DFT results

Task: estimate the DFT-r2SCAN result for Mn2CoSi3 (space group P3).
Answer: conventional cell volume (Z = 4) 271.4 Å³ and volume per atom 11.31 Å³

Q: What does PET-OMAD-S (machine-learned potential) give for Cs2TlScBr6 (space group Fm-3m)?
A: The cell volume is 1503 Å³, the number of formula units Z is 4 and the volume per atom is 37.57 Å³.

Q: What does r2SCAN+D4 give for C5H10N2O7P2 (space group P-1)?
A: The conventional cell volume is 463.0 Å³ and the number of formula units Z is 2.

Q: What does DFT-r2SCAN give for Sc2TaB2 (space group C2/c)?
A: The unit-cell volume is 326.5 Å³ and the number of atoms in the cell is 20.

Q: What does vdW-DF3-opt1 give for GeSb4STe6 (space group P-3m1)?
A: The conventional cell volume is 359.2 Å³, the number of formula units Z is 1 and the volume per atom is 29.93 Å³.

Q: What does DFT-PBEsol give for HgCd5Se2Te4 (space group P3m1)?
A: The volume of the unit cell is 386.0 Å³ and the number of atoms in the cell is 12.

Task: estimate the DFT-PBEsol result for LiInS2 (space group R3m).
Answer: volume of the unit cell (hexagonal axes, Z = 3) 244.4 Å³ and volume per atom 20.36 Å³

Task: estimate the r2SCAN+rVV10 result for IrOF4 (space group I4/m).
Answer: cell volume (Z = 2) 148.0 Å³ and volume per atom 12.33 Å³

Q: What does DFT-r2SCAN give for CaMo2O5 (space group P2_1/m)?
A: The unit-cell volume is 207.1 Å³ and the number of formula units Z is 2.

Task: estimate the DFT-PBEsol result for Pd2AgZn (space group Fm-3m).
Answer: unit cell volume 235.3 Å³ and number of formula units Z 4

Q: What does DFT-PBEsol give for PtNi3Ge4 (space group Pm)?
A: The cell volume (Z = 1) is 111.3 Å³.

Q: What does SevenNet-l3i5 (machine-learned potential) give for Heusler FeCo2Ge?
A: The conventional cell volume is 188.6 Å³ and the number of atoms in the cell is 16.

Task: estimate the PBEsol+U result for Ba2SnTiO6 (space group P4mm).
Answer: conventional cell volume (10 atoms) 135.9 Å³

Q: What does DFT-r2SCAN give for Y12Co35PtB24 (space group Cmmm)?
A: The unit cell volume (144 atoms) is 1562 Å³.

Task: estimate the r2SCAN+SOC result for Li2HfIn3 (space group P4/mmm).
Answer: unit cell volume 116.9 Å³ and number of formula units Z 1

Q: What does r2SCAN+rVV10 give for Cs2ThI2Br4 (space group I4/mmm)?
A: The conventional cell volume (18 atoms) is 745.7 Å³.

Task: estimate the DFT-PBEsol result for LiLa2NbO6 (space group P21/c).
Answer: volume of the unit cell 253.2 Å³ and number of formula units Z 2

Q: What does BLYP give for LaSb (space group P4/mmm)?
A: The cell volume V is 66.59 Å³, the number of atoms in the cell is 2 and the volume per atom is 33.29 Å³.

Q: What does DFT-r2SCAN give for MgSnGe2Sb4 (space group Cm)?
A: The unit cell volume is 425.7 Å³, the number of atoms in the cell is 16 and the volume per atom is 26.60 Å³.

Q: What does rigid-ion Morse (force field) give for reidite (ZrSiO4) (space group I4_1/a)?
A: The unit cell volume is 238.4 Å³ and the number of formula units Z is 4.

Q: What does r2SCAN+rVV10 give for C20H22Br2N2O2 (space group P-1)?
A: The cell volume V is 466.6 Å³ and the number of atoms in the cell is 48.

Q: What does DFT-PBEsol give for K2CoPdF6 (space group P4/mmm)?
A: The cell volume V (Z = 1) is 142.8 Å³.

Task: estimate the r2SCAN+rVV10 result for NaB2N2 (space group P2_1).
Answer: unit cell volume (Z = 2) 169.7 Å³

Task: estimate the PBE+D3 result for NdB4 (space group P4/mbm).
Answer: conventional cell volume 210.8 Å³ and number of atoms in the cell 20